{"compound": "In2GaAlSb3As", "space_group": "P1", "method": "PET-OMat-S+D3(BJ) (machine-learned potential)", "aggregate compressional wave velocity V_P [km s⁻¹]": 3.955, "polycrystalline shear wave velocity [km s⁻¹]": 2.159, "Debye temperature from elastic wave velocities [K]": 230.4}
{"compound": "C15 TaCo2", "space_group": "Fd-3m", "method": "SevenNet-l3i5 (machine-learned potential)", "aggregate compressional wave velocity V_P [km s⁻¹]": 5.299, "polycrystalline shear wave velocity [km s⁻¹]": 2.457, "Debye temperature from elastic wave velocities [K]": 353.4}
{"compound": "Mg₆SnSiNF", "space_group": "#216", "method": "DFT (r2SCAN)", "aggregate compressional wave velocity V_P [km s⁻¹]": 6.325, "polycrystalline shear wave velocity [km s⁻¹]": 3.735, "Debye temperature from elastic wave velocities [K]": 484.9}
{"compound": "Sr₄MgZnSb₄", "space_group": "#8", "method": "DFT-PBEsol", "aggregate compressional wave velocity V_P [km s⁻¹]": 3.571, "polycrystalline shear wave velocity [km s⁻¹]": 2.033, "Debye temperature from elastic wave velocities [K]": 211.6}
{"compound": "ordered Ga₀.₂Al₀.₈As", "space_group": "#119", "method": "DFT (r2SCAN)", "aggregate compressional wave velocity V_P [km s⁻¹]": 5.825, "polycrystalline shear wave velocity [km s⁻¹]": 3.362, "Debye temperature from elastic wave velocities [K]": 391.7}
{"compound": "calcium disulfide", "space_group": "#205", "method": "r2SCAN+D3(BJ)", "aggregate compressional wave velocity V_P [km s⁻¹]": 5.592, "polycrystalline shear wave velocity [km s⁻¹]": 2.721, "Debye temperature from elastic wave velocities [K]": 315.6}
{"compound": "MnRuCoAl", "space_group": "F-43m", "method": "hybrid DFT (HSE06)", "remark": "doubtful", "aggregate compressional wave velocity V_P [km s⁻¹]": 5.526, "polycrystalline shear wave velocity [km s⁻¹]": 3.102, "Debye temperature from elastic wave velocities [K]": 430.8}
{"compound": "Pb₂AlTaO₆", "space_group": "#225", "method": "SevenNet-0 (machine-learned potential)", "aggregate compressional wave velocity V_P [km s⁻¹]": 5.432, "polycrystalline shear wave velocity [km s⁻¹]": 2.909, "Debye temperature from elastic wave velocities [K]": 417.7}